{"formula": "AgLa2O3H", "sg": "Immm", "xc": "DFT (LDA)", "density of states within about 0.2 eV of the Fermi level [states/eV per atom]": 0.111}
{"formula": "chalcostibite copper antimony disulfide", "case": "-1.6% strain applied along the [010] axis", "xc": "MACE-MPA-0 (machine-learned potential)", "energy relative to the unstrained cell [meV/atom]": 1.003, "uniaxial stress, positive in tension [GPa]": -0.942}
{"formula": "C₁₀H₁₀Cl₄N₂Pt", "sg": "C2/m, No. 12", "case": "3 GPa", "xc": "r2SCAN+D3(BJ)", "remark": "without LO-TO splitting", "highest zone-center phonon [cm-1]": 3266}
{"formula": "BaAgGa₂", "sg": "R3̄m, No. 166", "xc": "DFT-r2SCAN", "field gradient Vzz (Ba) [×10²¹ V/m²]": -4.94, "field gradient's asymmetry (Ba)": 0.00, "quadrupole coupling size (Ba) [MHz]": 28.2, "highest NQR line (Ba) [MHz]": 14.1, "field gradient Vzz (Ag) [×10²¹ V/m²]": 8.47, "field gradient's asymmetry (Ag)": 0.00}
{"formula": "CaIn2As2", "sg": "R-3m", "case": "at 600 K", "xc": "r2SCAN+rVV10", "median free path (heat carriers) [nm]": 20, "median speed (heat carriers) [km/s]": 2.0, "median lifetime (heat carriers) [ps]": 9.9}
{"formula": "CaTiH₆", "sg": "R3̄m, No. 166", "xc": "DFT-HSE06", "volume [Å³/atom]": 10}
{"formula": "Ti₃Mo₃Ga₂", "sg": "Pmm2, No. 25", "xc": "DFT-r2SCAN", "states at the Fermi level per eV per atom of its element (Ti 3d)": 1.44, "states at the Fermi level per eV per atom of its element (Mo 4d)": 1.20, "states at the Fermi level per eV per atom of its element (Ga 4s)": 0.038, "states at the Fermi level per eV per atom of its element (Ga 4p)": 0.33}
{"formula": "LaYSn", "sg": "I4/mmm", "xc": "DFT-r2SCAN", "unscreened plasma energy of free electrons [eV]": 1.97, "least unscreened plasma energy over polarisations [eV]": 1.19, "lowest plasmon [eV]": 12.48, "plasmonic quality −ε1/ε2 at 633 nm": 0.01, "sunlight absorbed by an opaque piece [%]": 53, "daylight through a 10 nm film [%]": 34}
{"formula": "rock-salt TiN", "sg": "Fm-3m", "case": "+2% biaxial strain in the (111) plane", "xc": "MEAM (force field)", "lowest optical phonon at the zone centre (negative if imaginary) [cm⁻¹]": 520.7}
{"formula": "CoPd₈Zn₂", "sg": "C2/m, No. 12", "xc": "DFT-r2SCAN", "magnetisation [T]": 0.24, "spin polarisation at Fermi level [%]": -56}
{"formula": "SrAl₄O₇ (strontium dialuminate)", "sg": "Pmn2₁, No. 31", "xc": "DFT-r2SCAN", "largest longitudinal e [C/m²]": 1.83, "largest longitudinal d [pC/N]": 17.9, "largest shear d [pC/N]": 26.1, "size of hydrostatic d [pC/N]": 15.1, "largest longitudinal g [mV m/N]": 137, "largest thickness coupling k2 [%]": 24.9}
{"formula": "NbW₂Mo₅", "sg": "I4/mmm, No. 139", "xc": "DFT-r2SCAN", "formation energy [eV/atom]": -0.1}
{"formula": "NbAl₄C₄", "sg": "P3̄m1, No. 164", "case": "spin polarization neglected", "xc": "r2SCAN+rVV10", "formation energy [eV/atom]": -0.2}
{"formula": "P2₁3 RhSi(110) deposited on Cmce P(010)", "xc": "r2SCAN+rVV10", "shortest distance across [Å]": 2.32, "interface dipole [eV]": 0.48}
{"formula": "Tl₃Mn₂VF₉", "sg": "P3̄m1, No. 164", "xc": "DFT-HSE06", "calculated least direct gap [eV]": 2.22, "calculated band gap with spin-orbit coupling [eV]": 2.02}
{"formula": "P4/nmm BiOCl(001) deposited on P2₁/m Bi₂In₄S₉(001), fit 2", "xc": "r2SCAN+rVV10", "work of separation [J/m²]": 0.310, "shortest distance across [Å]": 2.98, "interface dipole [eV]": -0.289}